{"compound": "PbIn4Te3", "space_group": "I4/mcm", "method": "r²SCAN+rVV10", "unit-cell volume (Z = 4) [Å³]": 977.0}
{"compound": "ZnCu3O4", "space_group": "P-43m, no. 215", "method": "r²SCAN", "unit cell volume [Å³]": 90.62, "number of atoms in the cell": 8}
{"compound": "Sn4GeTe5", "space_group": "R-3m", "method": "r²SCAN0", "unit cell volume (hexagonal axes) [Å³]": 925.3, "number of formula units Z": 3}
{"compound": "Sc2CAs", "space_group": "P63/mmc, no. 194", "method": "SevenNet-l3i5 (machine-learned potential)", "volume of the unit cell (Z = 2) [Å³]": 130.5}
{"compound": "Na2Pa2Ta2O11", "space_group": "C2/c", "method": "r²SCANh", "unit cell volume [Å³]": 954.0, "number of formula units Z": 4, "volume per atom [Å³]": 14.03}
{"compound": "Pd3Co5", "space_group": "R-3m, no. 166", "method": "r²SCAN", "unit cell volume (hexagonal axes) [Å³]": 301.7, "number of atoms in the cell": 24}
{"compound": "MoPd2O4", "space_group": "C2/c, no. 15", "method": "r²SCAN", "cell volume V [Å³]": 348.9, "number of formula units Z": 4}
{"compound": "PdLi", "space_group": "P-6m2, no. 187", "method": "r²SCAN", "unit cell volume (Z = 1) [Å³]": 27.45, "volume per atom [Å³]": 13.72}